Crystal & Symmetry & System & Theory & Remark & Result \\
\hline
Sr2Bi2O7 & Imma & -1% biaxial strain in the (010) plane & MACE-MPA-0 (machine-learned potential) & - & energy relative to the unstrained cell 1.658 meV/atom; mean in-plane stress, positive in tension -1.705 GPa \\
Ag$_{2}$Ga$_{2}$LaSr & P$\bar{3}$m1 & +2.4% uniaxial strain along [11-20] & DFT-HSE06 & doubtful & energy relative to the unstrained cell 3.169 meV/atom \\
SiO2 & P6222 & -1.6% uniaxial strain along [0001] & DFT-r2SCAN & - & energy relative to the unstrained cell 1.290 meV/atom; uniaxial stress, positive in tension -1.612 GPa \\
ordered Hg$_{0.25}$Zn$_{0.75}$Se$_{0.25}$Te$_{0.75}$ & Pmm2 & +2.25% shear strain between [100] and [010] & DFT-PBEsol & - & energy relative to the unstrained cell 0.602 meV/atom; shear stress 0.307 GPa \\